Formula	Symmetry	Theory	High-frequency dielectric constant ε_∞ (r2SCAN)
La2TiO5	Pnma	r²SCAN	4.24
Ca2F12Li2NdY	P3	r²SCAN	2.39